Simulation summary

When Cu3GaAl2Se6 (space group C2) is calculated with r2SCAN, the maximum thickness-shear electromechanical coupling coefficient k² is 0.0 %, the maximum effective transverse piezoelectric coefficient e_31,f is 0.04 C/m² and the (e_31,f²/ε)_max is 0.02 GPa. When bulk Janus 2H-MoSeS is calculated with r²SCAN+rVV10 and r²SCAN, the maximum thickness-shear electromechanical coupling coefficient k² is 1.1 %, the maximum effective transverse piezoelectric coefficient e_31,f is 0.03 C/m² and the (e_31,f²/ε)_max is 0 GPa. We ran r²SCAN+U and HSE06 on BaCoTeO6 (space group C2) and found that its maximum thickness-shear electromechanical coupling coefficient k² is 1.6 %, its maximum effective transverse piezoelectric coefficient e_31,f is 0.47 C/m² and its (e_31,f²/ε)_max is 2.1 GPa. We ran r2SCAN on half-Heusler ScPdSb and found that its maximum thickness-shear electromechanical coupling coefficient k² is 0.2 %, its maximum effective transverse piezoelectric coefficient e_31,f is 0.16 C/m² and its (e_31,f²/ε)_max is 0.1 GPa. We ran r2SCAN on AgCNH2S2 (space group I-42d) and found that its maximum thickness-shear electromechanical coupling coefficient k² is 0.7 %, its maximum effective transverse piezoelectric coefficient e_31,f is 0.10 C/m² and its (e_31,f²/ε)_max is 0.13 GPa. We ran r²SCAN and HSE06 on GdY7O12 (space group I212121) and found that its maximum thickness-shear electromechanical coupling coefficient k² is 0.0 %, its maximum effective transverse piezoelectric coefficient e_31,f is 0.01 C/m² and its (e_31,f²/ε)_max is 0 GPa. When Ag3NbSe4 (space group P-43m) is calculated with r²SCAN+rVV10 and r²SCAN, the maximum thickness-shear electromechanical coupling coefficient k² is 1.3 %, the maximum effective transverse piezoelectric coefficient e_31,f is 0.11 C/m² and the (e_31,f²/ε)_max is 0.22 GPa. When Zn4SiS6 (space group Cc) is calculated with r2SCAN, the maximum thickness-shear electromechanical coupling coefficient k² is 0.6 %, the maximum effective transverse piezoelectric coefficient e_31,f is 0.15 C/m² and the (e_31,f²/ε)_max is 0.25 GPa.